Calculated properties

When CaB₂O₄ in P6₃, no. 173 is calculated with r²SCAN, the unit cell volume is 500.1 Å³ and the number of formula units Z is 8.
We ran PBEsol on MgCdHgS₃ in Cm, no. 8 and found that its volume of the conventional unit cell is 290.5 Å³, its number of atoms in the cell is 12 and its volume per atom is 24.21 Å³.
We ran PBEsol on TaMoSi₂As₂ in P4mm, no. 99 and found that its cell volume (6 atoms) is 92.56 Å³ and its volume per atom is 15.43 Å³.
We ran LDA on In₅P₂As₃ in C2, no. 5 and found that its cell volume V is 530.2 Å³ and its number of formula units Z is 2.
When RbMoSeO₆ in P312, no. 149 is calculated with r²SCAN, the volume of the conventional unit cell (9 atoms) is 142.3 Å³.
When Ta₂FeSi₂ in Immm, no. 71 is calculated with r²SCAN, the unit cell volume is 140.7 Å³, the number of formula units Z is 2 and the volume per atom is 14.07 Å³.
We ran r²SCAN on CsNa2Bi in R-3m and found that its unit cell volume (hexagonal axes) is 491.4 Å³ and its number of formula units Z is 3.
We ran r²SCAN on Ca₂Cu₂Ga in C2/c, no. 15 and found that its volume of the unit cell is 408.9 Å³ and its number of formula units Z is 4.
When CuPt-ordered In₂AsSb is calculated with PBEsol, the conventional cell volume (hexagonal axes) is 376.8 Å³ and the number of formula units Z is 3.
We ran r²SCAN+SOC on Cd₂AsI in I-42d, no. 122 and found that its unit cell volume (16 atoms) is 544.5 Å³.
When Mo₃WRh₈ in Cm, no. 8 is calculated with PBEsol, the unit cell volume is 335.8 Å³ and the number of formula units Z is 2.
When CoCuCrS4 in P222 is calculated with LDA (remark: doubtful), the unit cell volume (Z = 1) is 125.7 Å³.
We ran r²SCAN+rVV10 on AlSiTe in C2/m and found that its unit-cell volume is 325.9 Å³, its number of formula units Z is 4 and its volume per atom is 27.15 Å³.
We ran r²SCAN on Na₂RuOsO₆ in P2₁/c, no. 14 and found that its conventional cell volume is 214.0 Å³ and its number of formula units Z is 2.
We ran r²SCANh on RbNiO2 in Pna21 and found that its conventional cell volume (Z = 4) is 257.0 Å³.
When Na₂ZnSnSe₄ in Fmm2, no. 42 is calculated with r²SCAN, the conventional cell volume is 2310 Å³ and the number of formula units Z is 12.
We ran PBE on Ti₂NbTa₂C₅ in R3m, no. 160 and found that its unit cell volume (hexagonal axes) is 325.4 Å³ and its number of formula units Z is 3.
We ran r²SCAN on TiFe₂Pd₉ in P4/mmm, no. 123 and found that its unit cell volume (12 atoms) is 174.5 Å³.
We ran PBEsol on TiGe in R-3m, no. 166 and found that its unit cell volume (hexagonal axes) is 94.80 Å³, its number of atoms in the cell is 6 and its volume per atom is 15.80 Å³.
We ran r²SCAN on Pt7Ga in Fm-3m and found that its unit cell volume (Z = 4) is 484.5 Å³.
We ran r²SCAN on BaGeN in R-3m, no. 166 and found that its volume of the conventional unit cell (hexagonal axes) is 451.6 Å³ and its number of formula units Z is 6.
When WPd4 in I4/m is calculated with PBEsol, the volume of the conventional unit cell (10 atoms) is 145.3 Å³.
We ran PBEsol on rhombohedral Sb in R-3m, no. 166 and found that its unit-cell volume (hexagonal axes) is 180.0 Å³ and its number of atoms in the cell is 6.
When TlZnInCl₆ in P312, no. 149 is calculated with PBEsol, the unit cell volume is 252.1 Å³ and the number of atoms in the cell is 9.
We ran PBEsol on TiMnAs in P-62m, no. 189 and found that its unit cell volume is 120.1 Å³ and its number of atoms in the cell is 9.
When simple cubic P is calculated with PBE, the cell volume V is 14.65 Å³ and the number of atoms in the cell is 1.
We ran SevenNet-0 (machine-learned potential) on PdNiSn₂ in P-3m1, no. 164 and found that its unit cell volume is 77.04 Å³ and its number of atoms in the cell is 4.
We ran PBEsol on trigonal Mg₃As₂ and found that its unit cell volume is 107.0 Å³ and its number of atoms in the cell is 5.
When CuMg4Ni3O8 in C2/m is calculated with r²SCAN+U, the unit cell volume (32 atoms) is 296.6 Å³ and the volume per atom is 9.270 Å³.
We ran MACE-MPA-0+D3(BJ) (machine-learned potential) on BiOF in R-3m, no. 166 and found that its unit cell volume (hexagonal axes, 18 atoms) is 281.9 Å³.
When HfTi₃Cr₂Ir₂ in I4mm, no. 107 is calculated with HSE12s, the cell volume is 235.7 Å³ and the number of formula units Z is 2.
When lacunar spinel GaNb₄S₈ is calculated with OFR2, the cell volume is 991.1 Å³, the number of formula units Z is 4 and the volume per atom is 19.06 Å³.